Calculated properties

mBEEF gives CaAuCuSi$_{2}$ in #22 a volume of the unit cell of 346.5 Å³ and a number of formula units Z of 4.

PET-OMat-S (machine-learned potential) predicts that LiInPI in #160 has a unit cell volume (hexagonal axes) of 319.4 Å³ and a number of atoms in the cell of 12.

HSE06+D3 gives HI$_{3}$ in #11 a conventional cell volume of 339.7 Å³ and a number of formula units Z of 2.

hybrid DFT (HSE06) gives Al$_{2}$Ga$_{2}$GeSb$_{2}$Te in #5 a conventional cell volume (Z = 2) of 448.4 Å³.

r2SCAN+D3(BJ) gives tolbachite (CuCl2) in C2/m a volume of the unit cell (Z = 2) of 126.8 Å³.

DFT-PBE predicts that wurtzite GaSb in #186 has a conventional cell volume of 119.9 Å³ and a number of atoms in the cell of 4.

DFT (r2SCAN) gives Sc4La3BiO12 in P1 a volume of the conventional unit cell of 269.0 Å³ and a number of atoms in the cell of 20.

r2SCAN+rVV10 predicts that Y$_{2}$Co$_{2}$Se$_{5}$ in #115 has a volume of the conventional unit cell of 1672 Å³ and a number of formula units Z of 8.

DFT (r2SCAN) predicts that Ca$_{2}$Pt$_{3}$CuSi$_{4}$ in #115 has a unit cell volume (Z = 1) of 171.3 Å³.

DFT (r2SCAN) predicts that Ca$_{2}$Zn$_{3}$Se$_{5}$ in #160 has a cell volume (hexagonal axes) of 813.2 Å³ and a number of atoms in the cell of 30.

hybrid DFT (HSE06) gives BaLu$_{2}$O$_{4}$ in #227 a volume of the unit cell (Z = 8) of 942.0 Å³ and a volume per atom of 16.82 Å³.

PET-MAD-S 1.6 (machine-learned potential) predicts that MgCu$_{2}$TiTe$_{4}$ in #82 has a unit-cell volume (Z = 2) of 459.5 Å³.